DFT results

H₆B₈O₁₅ (1 1 0) surface (No. 7); r²SCAN+rVV10; E_surf: 0.54 J/m^2
RaAg₂SiSe₄ (0 0 1) surface (No. 23), 12.5 Å film; PBEsol; E_surf: 0.30 J/m^2